With HSE06 (on a learned potential's structures, which DFT didn't relax again where its forces were small, with any size correction from that potential's own relaxations, and in HSE06's lattice), we obtain for Ba7Hf6Nb2O24 (space group No. 166) (ion: Cu, by: interstitial, directions: 1) a lowest barrier to long-range interstitial Cu migration with the HSE06 hybrid functional of 3.55 eV.
With HSE06 (on a learned potential's structures, which DFT didn't relax again where its forces were small, with any size correction from that potential's own relaxations, and in HSE06's lattice), we obtain for ScAlV2O6 (space group No. 146) (ion: Cu, by: interstitial, directions: 1) a lowest barrier to long-range interstitial Cu migration with the HSE06 hybrid functional of 0.98 eV.